Calculations on PbCrSeO<sub>6</sub> (C2) with r²SCAN yield a V<sub>zz</sub> at the Pb nucleus of -14.4 ×10²¹ V/m², a (V<sub>xx</sub> − V<sub>yy</sub>)/V<sub>zz</sub> at the Pb site of 0.19, a V<sub>zz</sub> at the Cr nucleus of -6.54 ×10²¹ V/m², a (V<sub>xx</sub> − V<sub>yy</sub>)/V<sub>zz</sub> at the Cr site of 0.09, a modulus of the chromium nuclear quadrupole coupling e²Qq/h of 23.7 MHz and a Cr NQR frequency ν<sub>NQR</sub> (highest line) of 11.9 MHz. With r²SCAN, we obtain for RhPd<sub>3</sub>Pt<sub>2</sub> (P4/mmm) a V<sub>zz</sub> at the Rh nucleus of -2.17 ×10²¹ V/m² and a (V<sub>xx</sub> − V<sub>yy</sub>)/V<sub>zz</sub> at the Rh site of 0.00. With r²SCAN, we obtain for MgNbZnIn (Pmmm) a V<sub>zz</sub> at the Mg nucleus of 2.05 ×10²¹ V/m², a (V<sub>xx</sub> − V<sub>yy</sub>)/V<sub>zz</sub> at the Mg site of 0.19, a modulus of the magnesium nuclear quadrupole coupling e²Qq/h of 9.89 MHz, a Mg NQR frequency ν<sub>NQR</sub> (highest line) of 2.95 MHz, a V<sub>zz</sub> at the Nb nucleus of -2.27 ×10²¹ V/m² and a (V<sub>xx</sub> − V<sub>yy</sub>)/V<sub>zz</sub> at the Nb site of 0.84. Calculations on Rb4Au3Cd (Pmm2) with r²SCAN yield a V<sub>zz</sub> at the Cd nucleus of 8.83 ×10²¹ V/m² and a (V<sub>xx</sub> − V<sub>yy</sub>)/V<sub>zz</sub> at the Cd site of 0.87. With r²SCAN, we obtain for Li<sub>2</sub>CaGeSe<sub>4</sub> (I-42m) a V<sub>zz</sub> at the Se nucleus of 32.6 ×10²¹ V/m² and a (V<sub>xx</sub> − V<sub>yy</sub>)/V<sub>zz</sub> at the Se site of 0.24. With r²SCAN, we obtain for PtAu<sub>14</sub>Zn (Amm2) a V<sub>zz</sub> at the Zn nucleus of -2.03 ×10²¹ V/m², a (V<sub>xx</sub> − V<sub>yy</sub>)/V<sub>zz</sub> at the Zn site of 0.57, a modulus of the zinc nuclear quadrupole coupling e²Qq/h of 5.99 MHz and a Zn NQR frequency ν<sub>NQR</sub> (highest line) of 1.70 MHz. With r²SCAN, we obtain for Ti2NbRh2Al5 (P4/mbm) a V<sub>zz</sub> at the Ti nucleus of -6.13 ×10²¹ V/m², a (V<sub>xx</sub> − V<sub>yy</sub>)/V<sub>zz</sub> at the Ti site of 0.84, a modulus of the titanium nuclear quadrupole coupling e²Qq/h of 36.6 MHz, a Ti NQR frequency ν<sub>NQR</sub> (highest line) of 7.26 MHz, a V<sub>zz</sub> at the Nb nucleus of 4.11 ×10²¹ V/m² and a (V<sub>xx</sub> − V<sub>yy</sub>)/V<sub>zz</sub> at the Nb site of 0.00. Calculations on LaCu2In2 (I4/mmm) with r²SCAN yield a V<sub>zz</sub> at the La nucleus of 7.69 ×10²¹ V/m², a (V<sub>xx</sub> − V<sub>yy</sub>)/V<sub>zz</sub> at the La site of 0.00, a modulus of the lanthanum nuclear quadrupole coupling e²Qq/h of 38.3 MHz, a La NQR frequency ν<sub>NQR</sub> (highest line) of 8.21 MHz, a V<sub>zz</sub> at the Cu nucleus of -2.05 ×10²¹ V/m² and a (V<sub>xx</sub> − V<sub>yy</sub>)/V<sub>zz</sub> at the Cu site of 0.00. Calculations on CrV<sub>2</sub>Te<sub>2</sub>Se<sub>4</sub> (Pc) with r²SCAN+rVV10 yield a V<sub>zz</sub> at the Cr nucleus of -2.27 ×10²¹ V/m², a (V<sub>xx</sub> − V<sub>yy</sub>)/V<sub>zz</sub> at the Cr site of 0.42, a modulus of the chromium nuclear quadrupole coupling e²Qq/h of 8.22 MHz and a Cr NQR frequency ν<sub>NQR</sub> (highest line) of 4.23 MHz. With r²SCAN, we obtain for Ca<sub>3</sub>Au<sub>4</sub> (R-3) a V<sub>zz</sub> at the Ca nucleus of -1.04 ×10²¹ V/m², a (V<sub>xx</sub> − V<sub>yy</sub>)/V<sub>zz</sub> at the Ca site of 0.63, a modulus of the calcium nuclear quadrupole coupling e²Qq/h of 1.02 MHz and a Ca NQR frequency ν<sub>NQR</sub> (highest line) of 0.210 MHz. Calculations on La<sub>2</sub>IrAl<sub>3</sub> (R-3m) with r²SCAN yield a V<sub>zz</sub> at the La nucleus of 5.86 ×10²¹ V/m², a (V<sub>xx</sub> − V<sub>yy</sub>)/V<sub>zz</sub> at the La site of 0.00, a modulus of the lanthanum nuclear quadrupole coupling e²Qq/h of 29.2 MHz, a La NQR frequency ν<sub>NQR</sub> (highest line) of 6.25 MHz, a V<sub>zz</sub> at the Al nucleus of 1.19 ×10²¹ V/m² and a (V<sub>xx</sub> − V<sub>yy</sub>)/V<sub>zz</sub> at the Al site of 0.58. With r²SCAN+rVV10, we obtain for chalcopyrite CdGeAs<sub>2</sub> a V<sub>zz</sub> at the Cd nucleus of 4.58 ×10²¹ V/m², a (V<sub>xx</sub> − V<sub>yy</sub>)/V<sub>zz</sub> at the Cd site of 0.00, a V<sub>zz</sub> at the Ge nucleus of 0.32 ×10²¹ V/m², a (V<sub>xx</sub> − V<sub>yy</sub>)/V<sub>zz</sub> at the Ge site of 0.00, a modulus of the germanium nuclear quadrupole coupling e²Qq/h of 1.53 MHz and a Ge NQR frequency ν<sub>NQR</sub> (highest line) of 0.254 MHz. With r²SCAN+rVV10, we obtain for AgTaTe4 (P-1) a V<sub>zz</sub> at the Ag nucleus of -9.62 ×10²¹ V/m², a (V<sub>xx</sub> − V<sub>yy</sub>)/V<sub>zz</sub> at the Ag site of 0.80, a V<sub>zz</sub> at the Ta nucleus of -9.15 ×10²¹ V/m², a (V<sub>xx</sub> − V<sub>yy</sub>)/V<sub>zz</sub> at the Ta site of 0.71, a modulus of the tantalum nuclear quadrupole coupling e²Qq/h of 702 MHz and a Ta NQR frequency ν<sub>NQR</sub> (highest line) of 142 MHz. With r²SCAN+U, we obtain for RhTiF6 (P-1) a V<sub>zz</sub> at the Rh nucleus of -16.7 ×10²¹ V/m², a (V<sub>xx</sub> − V<sub>yy</sub>)/V<sub>zz</sub> at the Rh site of 0.03, a V<sub>zz</sub> at the Ti nucleus of -5.10 ×10²¹ V/m², a (V<sub>xx</sub> − V<sub>yy</sub>)/V<sub>zz</sub> at the Ti site of 0.09, a modulus of the titanium nuclear quadrupole coupling e²Qq/h of 30.5 MHz and a Ti NQR frequency ν<sub>NQR</sub> (highest line) of 6.53 MHz. Calculations on RbNa<sub>2</sub>NpI<sub>6</sub> (R3) with r²SCAN+U yield a V<sub>zz</sub> at the Rb nucleus of 1.21 ×10²¹ V/m², a (V<sub>xx</sub> − V<sub>yy</sub>)/V<sub>zz</sub> at the Rb site of 0.00, a modulus of the rubidium nuclear quadrupole coupling e²Qq/h of 3.91 MHz and a Rb NQR frequency ν<sub>NQR</sub> (highest line) of 1.96 MHz. With r²SCAN+rVV10, we obtain for TaSeS (R3m) a V<sub>zz</sub> at the Ta nucleus of -15.7 ×10²¹ V/m², a (V<sub>xx</sub> − V<sub>yy</sub>)/V<sub>zz</sub> at the Ta site of 0.00, a modulus of the tantalum nuclear quadrupole coupling e²Qq/h of 1205 MHz, a Ta NQR frequency ν<sub>NQR</sub> (highest line) of 258 MHz, a V<sub>zz</sub> at the Se nucleus of -7.64 ×10²¹ V/m² and a (V<sub>xx</sub> − V<sub>yy</sub>)/V<sub>zz</sub> at the Se site of 0.00. With r²SCAN, we obtain for Ti<sub>4</sub>NiGe<sub>3</sub> (I4/mcm) a V<sub>zz</sub> at the Ti nucleus of -1.04 ×10²¹ V/m², a (V<sub>xx</sub> − V<sub>yy</sub>)/V<sub>zz</sub> at the Ti site of 0.53, a modulus of the titanium nuclear quadrupole coupling e²Qq/h of 6.21 MHz, a Ti NQR frequency ν<sub>NQR</sub> (highest line) of 1.29 MHz, a V<sub>zz</sub> at the Ni nucleus of -2.66 ×10²¹ V/m² and a (V<sub>xx</sub> − V<sub>yy</sub>)/V<sub>zz</sub> at the Ni site of 0.00. Calculations on Na<sub>2</sub>MnRuO<sub>6</sub> (P2<sub>1</sub>/c) with r²SCAN+U yield a V<sub>zz</sub> at the Na nucleus of 0.67 ×10²¹ V/m², a (V<sub>xx</sub> − V<sub>yy</sub>)/V<sub>zz</sub> at the Na site of 0.98, a modulus of the sodium nuclear quadrupole coupling e²Qq/h of 1.67 MHz, a Na NQR frequency ν<sub>NQR</sub> (highest line) of 0.961 MHz, a V<sub>zz</sub> at the Mn nucleus of -0.15 ×10²¹ V/m² and a (V<sub>xx</sub> − V<sub>yy</sub>)/V<sub>zz</sub> at the Mn site of 0.72. With r²SCAN+rVV10, we obtain for FrGaSeS (P-1) a V<sub>zz</sub> at the Fr nucleus of 14.6 ×10²¹ V/m², a (V<sub>xx</sub> − V<sub>yy</sub>)/V<sub>zz</sub> at the Fr site of 0.28, a V<sub>zz</sub> at the Ga nucleus of -1.30 ×10²¹ V/m², a (V<sub>xx</sub> − V<sub>yy</sub>)/V<sub>zz</sub> at the Ga site of 0.73, a modulus of the gallium nuclear quadrupole coupling e²Qq/h of 5.35 MHz and a Ga NQR frequency ν<sub>NQR</sub> (highest line) of 2.90 MHz. Calculations on AlNaRb<sub>2</sub>Sb<sub>2</sub> (Ibam, No. 72) with r²SCAN+rVV10 yield a V<sub>zz</sub> at the Rb nucleus of -2.37 ×10²¹ V/m², a (V<sub>xx</sub> − V<sub>yy</sub>)/V<sub>zz</sub> at the Rb site of 0.07, a modulus of the rubidium nuclear quadrupole coupling e²Qq/h of 7.66 MHz, a Rb NQR frequency ν<sub>NQR</sub> (highest line) of 3.83 MHz, a V<sub>zz</sub> at the Na nucleus of 0.88 ×10²¹ V/m² and a (V<sub>xx</sub> − V<sub>yy</sub>)/V<sub>zz</sub> at the Na site of 0.17. Calculations on KCd<sub>2</sub>IO<sub>6</sub> (R3) with r²SCAN yield a V<sub>zz</sub> at the K nucleus of 1.55 ×10²¹ V/m², a (V<sub>xx</sub> − V<sub>yy</sub>)/V<sub>zz</sub> at the K site of 0.00, a modulus of the potassium nuclear quadrupole coupling e²Qq/h of 2.26 MHz, a K NQR frequency ν<sub>NQR</sub> (highest line) of 1.13 MHz, a V<sub>zz</sub> at the I nucleus of 0.45 ×10²¹ V/m² and a (V<sub>xx</sub> − V<sub>yy</sub>)/V<sub>zz</sub> at the I site of 0.00. With r²SCAN, we obtain for K<sub>2</sub>Na<sub>2</sub>F<sub>5</sub> (C2/m) a V<sub>zz</sub> at the K nucleus of 2.45 ×10²¹ V/m², a (V<sub>xx</sub> − V<sub>yy</sub>)/V<sub>zz</sub> at the K site of 0.82, a modulus of the potassium nuclear quadrupole coupling e²Qq/h of 3.57 MHz, a K NQR frequency ν<sub>NQR</sub> (highest line) of 1.98 MHz, a V<sub>zz</sub> at the Na nucleus of -0.62 ×10²¹ V/m² and a (V<sub>xx</sub> − V<sub>yy</sub>)/V<sub>zz</sub> at the Na site of 0.36. With r²SCAN+U+rVV10, we obtain for Cu<sub>2</sub>FeCl<sub>6</sub> (Ima2) a V<sub>zz</sub> at the Fe nucleus of 3.53 ×10²¹ V/m² and a (V<sub>xx</sub> − V<sub>yy</sub>)/V<sub>zz</sub> at the Fe site of 0.04. Calculations on CuAu<sub>4</sub>Zn<sub>7</sub> (P-1) with r²SCAN yield a V<sub>zz</sub> at the Cu nucleus of -4.14 ×10²¹ V/m², a (V<sub>xx</sub> − V<sub>yy</sub>)/V<sub>zz</sub> at the Cu site of 0.14, a modulus of the copper nuclear quadrupole coupling e²Qq/h of 22.0 MHz and a Cu NQR frequency ν<sub>NQR</sub> (highest line) of 11.0 MHz. Calculations on LaFeCoC2 (I-4m2) with r²SCAN yield a V<sub>zz</sub> at the Co nucleus of 1.76 ×10²¹ V/m², a (V<sub>xx</sub> − V<sub>yy</sub>)/V<sub>zz</sub> at the Co site of 0.00, a modulus of the cobalt nuclear quadrupole coupling e²Qq/h of 17.9 MHz, a Co NQR frequency ν<sub>NQR</sub> (highest line) of 3.84 MHz, a V<sub>zz</sub> at the C nucleus of -0.51 ×10²¹ V/m² and a (V<sub>xx</sub> − V<sub>yy</sub>)/V<sub>zz</sub> at the C site of 0.54. Calculations on YPt<sub>2</sub>Al (P6<sub>3</sub>/mmc) with r²SCAN yield a V<sub>zz</sub> at the Y nucleus of -4.99 ×10²¹ V/m², a (V<sub>xx</sub> − V<sub>yy</sub>)/V<sub>zz</sub> at the Y site of 0.00, a V<sub>zz</sub> at the Al nucleus of 2.92 ×10²¹ V/m², a (V<sub>xx</sub> − V<sub>yy</sub>)/V<sub>zz</sub> at the Al site of 0.00, a modulus of the aluminum nuclear quadrupole coupling e²Qq/h of 10.4 MHz and an Al NQR frequency ν<sub>NQR</sub> (highest line) of 3.11 MHz. Calculations on K<sub>3</sub>PaV<sub>2</sub>O<sub>8</sub> (C2/m) with r²SCAN yield a V<sub>zz</sub> at the V nucleus of 5.66 ×10²¹ V/m², a (V<sub>xx</sub> − V<sub>yy</sub>)/V<sub>zz</sub> at the V site of 0.20, a modulus of the vanadium nuclear quadrupole coupling e²Qq/h of 7.12 MHz and a V NQR frequency ν<sub>NQR</sub> (highest line) of 1.52 MHz. Calculations on YMnFe (Imma) with r²SCAN yield a V<sub>zz</sub> at the Y nucleus of -2.99 ×10²¹ V/m², a (V<sub>xx</sub> − V<sub>yy</sub>)/V<sub>zz</sub> at the Y site of 0.40, a V<sub>zz</sub> at the Mn nucleus of -3.43 ×10²¹ V/m², a (V<sub>xx</sub> − V<sub>yy</sub>)/V<sub>zz</sub> at the Mn site of 0.63, a modulus of the manganese nuclear quadrupole coupling e²Qq/h of 27.4 MHz and a Mn NQR frequency ν<sub>NQR</sub> (highest line) of 7.69 MHz. Calculations on Sr<sub>3</sub>GeAs<sub>4</sub> (Pnma) with r²SCAN+rVV10 yield a V<sub>zz</sub> at the Ge nucleus of -4.52 ×10²¹ V/m², a (V<sub>xx</sub> − V<sub>yy</sub>)/V<sub>zz</sub> at the Ge site of 0.74, a modulus of the germanium nuclear quadrupole coupling e²Qq/h of 21.4 MHz and a Ge NQR frequency ν<sub>NQR</sub> (highest line) of 3.41 MHz. With r²SCAN, we obtain for Zr<sub>5</sub>SnGe<sub>2</sub> (I4/mcm) a V<sub>zz</sub> at the Sn nucleus of 2.91 ×10²¹ V/m², a (V<sub>xx</sub> − V<sub>yy</sub>)/V<sub>zz</sub> at the Sn site of 0.00, a V<sub>zz</sub> at the Ge nucleus of 8.15 ×10²¹ V/m², a (V<sub>xx</sub> − V<sub>yy</sub>)/V<sub>zz</sub> at the Ge site of 0.57, a modulus of the germanium nuclear quadrupole coupling e²Qq/h of 38.6 MHz and a Ge NQR frequency ν<sub>NQR</sub> (highest line) of 6.26 MHz. With r²SCAN, we obtain for Rb<sub>2</sub>Al<sub>2</sub>As<sub>2</sub>O<sub>7</sub> (P-3m1) a V<sub>zz</sub> at the Rb nucleus of 2.00 ×10²¹ V/m², a (V<sub>xx</sub> − V<sub>yy</sub>)/V<sub>zz</sub> at the Rb site of 0.00, a modulus of the rubidium nuclear quadrupole coupling e²Qq/h of 6.45 MHz, a Rb NQR frequency ν<sub>NQR</sub> (highest line) of 3.23 MHz, a V<sub>zz</sub> at the Al nucleus of -1.54 ×10²¹ V/m² and a (V<sub>xx</sub> − V<sub>yy</sub>)/V<sub>zz</sub> at the Al site of 0.00. With r²SCAN, we obtain for LaZn<sub>2</sub>Ga<sub>5</sub> (Immm) a V<sub>zz</sub> at the La nucleus of 6.57 ×10²¹ V/m², a (V<sub>xx</sub> − V<sub>yy</sub>)/V<sub>zz</sub> at the La site of 0.29, a modulus of the lanthanum nuclear quadrupole coupling e²Qq/h of 32.7 MHz, a La NQR frequency ν<sub>NQR</sub> (highest line) of 6.96 MHz, a V<sub>zz</sub> at the Zn nucleus of 1.99 ×10²¹ V/m² and a (V<sub>xx</sub> − V<sub>yy</sub>)/V<sub>zz</sub> at the Zn site of 0.33.